Simulation summary

trigonal Zn2EuSrO2S2 (P3m1) by DFT (r2SCAN) -> spin polarisation of current 10 %
monoclinic U2MgRb2Se6 (C2/m) by r2SCAN+rVV10 -> spin polarisation of current 100 %